DFT results

- Cl6 Cu1 Rb2 V1 [No. 164]: DFT-PBEsol unit-cell volume 242.2 Å³, number of formula units Z 1
- K2 Li1 Na1 S1 Se1 [No. 25]: DFT-r2SCAN unit cell volume (6 atoms) 152.0 Å³
- Mn3FePt2Al6 [I4mm]: PET-OMat-S (machine-learned potential) volume of the conventional unit cell (Z = 2) 314.2 Å³
- Cs1 F3 V1 [No. 194]: r2SCAN+U cell volume V 183.7 Å³, number of atoms in the cell 10
- As6 Ca5 Ga2 [No. 55]: r2SCAN+rVV10 volume of the conventional unit cell 612.8 Å³, number of formula units Z 2
- Al1 C2 Nb4 Zn1 [No. 187]: SevenNet-0 (machine-learned potential) cell volume V 118.7 Å³, number of atoms in the cell 8
- S2 Se2 W1 Zr1 [No. 156]: PBE+D3(BJ) conventional cell volume 123.7 Å³, number of atoms in the cell 6, volume per atom 20.61 Å³
- Al1 Mo4 [No. 87]: DFT-r2SCAN unit cell volume (Z = 2) 154.2 Å³
- Ag1 In1 Se2 [No. 166]: DFT-PBEsol unit cell volume (hexagonal axes, Z = 3) 260.1 Å³
- Ba1 F4 Sr1 [No. 123]: PET-MAD-S 1.6 (machine-learned potential) conventional cell volume 107.7 Å³, number of atoms in the cell 6
- Cu3 Hf2 Pd3 [No. 155]: DFT-r2SCAN volume of the unit cell (hexagonal axes, Z = 3) 361.9 Å³, volume per atom 15.08 Å³
- Na1 O2 Ta1 [No. 194]: DFT-r2SCAN cell volume V 86.64 Å³, number of atoms in the cell 8
- TiNb3Co2Si4 [C2]: N12 unit cell volume 278.7 Å³, number of atoms in the cell 20
- Ir1 O2 [No. 136]: DFT-PBE conventional cell volume 65.22 Å³, number of formula units Z 2
- Ba2 O6 Sn1 Ti1 [No. 123]: PET-OMat-S (machine-learned potential) volume of the unit cell 139.1 Å³, number of formula units Z 1
- YAuS2 [R-3m]: r2SCAN+rVV10 unit-cell volume (hexagonal axes) 315.4 Å³, number of atoms in the cell 12
- Hf1 N4 V3 [No. 221]: DFT-r2SCAN unit-cell volume 76.16 Å³, number of atoms in the cell 8
- Bi2 Sb2 Se1 Te5 [No. 10]: r2SCAN+D3(BJ) volume of the unit cell 328.9 Å³, number of formula units Z 1, volume per atom 32.89 Å³
- Cd1 Ge1 N2 [No. 122]: HSEsol unit cell volume (16 atoms) 203.0 Å³
- Cr1 F8 Pb2 Sr1 [No. 2]: r2SCAN+U unit-cell volume (12 atoms) 194.4 Å³, volume per atom 16.20 Å³
- Ge1 Si5 W3 [No. 8]: DFT-PBEsol conventional cell volume 245.4 Å³, number of formula units Z 2
- rutile GeO₂: DFT-PBE unit cell volume 59.31 Å³, number of atoms in the cell 6, volume per atom 9.885 Å³
- Ca1 Mg7 O16 V8 [No. 2]: DFT-HSE06 volume of the unit cell 314.9 Å³, number of atoms in the cell 32
- MnFe3 [P4/mmm]: SevenNet-l3i5 (machine-learned potential) (remark: doubtful: it relaxed to a cell whose proportions differ from the given one's by over 8%) unit-cell volume (4 atoms) 44.68 Å³, volume per atom 11.17 Å³